Calculated properties

r2SCAN meta-GGA run on Y3Cu3Al8 (Immm) finished: DOS at E_F = 0.38 per eV per atom
r2SCAN meta-GGA run on LaBiO₃ (R3c, #161) finished: C11 = 100 GPa, C12 = 69.0 GPa, C13 = 19.4 GPa, C33 = 48.0 GPa, C44 = 18.9 GPa, C14 = 5.5 GPa
r2SCAN meta-GGA run on Ag₂InGaTeSe₃ (P1, #1) finished: CBM effective mass = 0.08 m0
r2SCAN+rVV10 run on HfS2 (P63/mmc), neutral S vacancy, S-rich (remark: Another defect let the crystal relax to a form that is 11 meV per atom lower, so the crystal is unstable at 0 K, and these numbers are for the undistorted form) finished: formation energy before geometry optimization = 4.59 eV, Δμ_tot = 0.0 μB
r2SCAN with HSE06 band edges run on ZnTaO₃F (P1̄, #2), O-site Cl, atomic position 2i: 0.21, 0.38, 0.9 finished: number of unpaired spins in charge state +1 = 0.00, number of unpaired spins in charge state 0 = 1
r2SCAN shifted to the HSE06 gap+SOC run on KNaPb2Br6 (R3) finished: ordinary refractive index at 589 nm = 2.22, refractive index for 589 nm light polarised parallel to the c-axis = 2.20
r2SCAN with HSE06 band edges run on AlTaO4 (I41md), interstitial Al (remark: further charges may be stable) finished: free-to-bound emission linewidth at 300 K (hole capture in charge state +2) = 0.68 eV
r2SCAN+rVV10 shifted to the HSE06 gap run on Mo₃S₇Cl₄ (P2₁/c, #14) finished: principal refractive index at 589 nm (axis nearly normal to the ab plane) = 2.48, refractive index along the b axis at 589 nm = 2.72, index of refraction at 589 nm along a principal axis tilted 8° from a = 2.78